First-principles data

compound & symmetry & theory & vibrational free energy (50 K) [meV/atom] & vibrational free energy (100 K) [meV/atom] & vibrational free energy (200 K) [meV/atom] & vibrational free energy (298 K) [meV/atom] & vibrational free energy (600 K) [meV/atom] & vibrational free energy (1000 K) [meV/atom] \\
\hline
Cu2MnS2Se2Sn & C2 & r²SCAN & 30 & 25 & 4 & -28 & -168 & -414 \\
Co2O14P4Si & C2/c & r²SCAN+U & 98 & 97 & 90 & 77 & 7 & -136 \\
B3LaNiO7 & Cmme & r²SCAN+U & 105 & 104 & 100 & 90 & 32 & -94 \\
CuGeLa3Se7 & P6_3 & r²SCAN+rVV10 & 25 & 20 & -4 & -39 & -189 & -448 \\
Mg2O6SnV & P1 & r²SCAN+U & 73 & 72 & 66 & 53 & -20 & -173 \\
Sr2GeO4 & Pna21 & r²SCAN & 58 & 56 & 43 & 22 & -80 & -270 \\
Fe(PO4)F & C2/c & r²SCAN+U & 78 & 76 & 67 & 51 & -31 & -193 \\
LiNbO6U & P2_1/c & r²SCAN & 66 & 64 & 54 & 37 & -53 & -227 \\
LaGaTe2 & P21/m & r²SCAN+rVV10 & 17 & 10 & -20 & -62 & -235 & -523 \\
GdNbO4 & P2/c & r²SCAN & 66 & 65 & 56 & 39 & -48 & -218 \\
Y3RuO7 & C2221 & r²SCAN & 63 & 61 & 52 & 35 & -53 & -227 \\
Cs2KCoCl6 & Immm & r²SCAN+U+rVV10 & 22 & 15 & -14 & -53 & -219 & -497 \\